Computed values

Within r²SCAN+rVV10, Mg₃TeSe₂ (Cc) is found to have a distance to the next valence band of 0.06 eV.
ordered Ga₀.₃₇₅Al₀.₆₂₅P₀.₁₂₅As₀.₈₇₅ (R3m) (pressure: 4.5 GPa) was studied in PBEsol, where its hole mass (harmonic mean over directions) equals 0.238 m_e.
Within r²SCAN+rVV10 with HSE06 band edges, P63/mmc Sr(0001) on R-3m Ba3As2O8(0001) (remark: this method failed a lab check: a barrier's change between two metals on one substrate) is found to have an electron barrier of 0.69 eV and a hole barrier of 5.58 eV.
Ba₂Hg (I4/mmm) was studied in r²SCAN+rVV10, where its mean Bader charge (Ba) equals 0.81 e and its mean Bader charge (Hg) equals -1.62 e.
LaNiSn2 (Cmcm) was studied in r2SCAN, where its unscreened plasma energy of free electrons equals 4.00 eV, its least unscreened plasma energy over polarisations equals 3.39 eV, its lowest plasmon equals 13.69 eV, its sunlight absorbed by an opaque piece equals 48 %, its daylight through a 10 nm film equals 29 % and its width of hyperbolic range equals 0.00 eV.
Substitutional Li on the Mg site (Li_Mg) in Mg₆Se₅S (C2/m) (8j site at (0.24, 0.34, 0.75)) was studied in HSE06 (remark: further charges may be stable), where its transition level above valence band (0/-1) equals 0.03 eV and its transition level below conduction band (0/-1) equals 2.75 eV.
Within r²SCAN + spin-orbit coupling, C₁₅H₁₅O₂RuS (P-1) is found to have a valence spin splitting of 0.00 meV, a valence spin splitting coefficient α of 0.00 eV Å, a conduction spin splitting of 0.00 meV and a conduction spin splitting coefficient α of 0.00 eV Å.
Sc₅Ag₄Si₆ (Immm) was studied in Meep, on r²SCAN, where its wire-grid extinction ratio at 248 nm equals 27.3 dB and its wire-grid transmittance at 248 nm equals 46 %.
La₂NiSi₂ (C2/m) was studied in r2SCAN, where its colour CIELAB (L*) equals 73, its colour CIELAB (a*) equals 1, its colour CIELAB (b*) equals 1 and its colour CIELAB (C*) equals 1.
Within r2SCAN, Mg₂RhAs (P6₃/mmc) is found to have a volume of 17.3 Å³ per atom.
Within PET-MAD-S 1.6 (machine-learned potential), Hg₂ZnSeTe₂ (I-4m2) is found to have a shear modulus (Hill average) of 16.50 GPa, a Young's modulus (Hill average) of 44.01 GPa, an elastic constant C11 of 69.50 GPa, an elastic constant C12 of 23.25 GPa, an elastic constant C13 of 38.49 GPa and an elastic constant C33 of 57.83 GPa.
Within r2SCAN, ordered Mn₂Ga₀.₅Al₀.₅ (P-1) is found to have a highest phonon frequency of 327 cm-1, a mean phonon frequency of 185 cm-1, a Debye temperature of the mean phonon frequency of 354 K, a widest phonon gap of 11 cm-1, a zero point energy of 34.3 meV/atom and an isochoric specific heat at 298 K of 0.440 J/(g K).
Within r2SCAN, Sr₅Ag₅Zn₂ (C2/m) is found to have a field gradient Vzz (Zn) of 4.81 ×10²¹ V/m², a field gradient's asymmetry (Zn) of 0.13, a quadrupole coupling size (Zn) of 14.2 MHz and a highest NQR line (Zn) of 4.24 MHz.
Within HSE06, Hf₄W (I4/m) is found to have a computed band gap of 0.00 eV.
Within HSE06, a SrCuSeF(101) slab (P4/nmm) (Se termination above CuF, from the bulk band edges) is found to have a surface ionization energy of 4.91 eV.
Within PBEsol, NiCuTe (P4/nmm) is found to have a lowest optical phonon at the zone centre (negative if imaginary) of 65.85 cm⁻¹, a resistivity from phonons at 300 K (in the basal plane) of 24.44 μΩ cm, a resistivity from phonons at 300 K (along c) of 24.45 μΩ cm, an electron-phonon coupling constant λ of 0.392 and an electrons' mean free path at 300 K of 5.169 nm.